Calculated properties

Cu₃Fe₂MgO₈ in #166; r²SCAN+U; total magnetic moment 5.00 μB/formula unit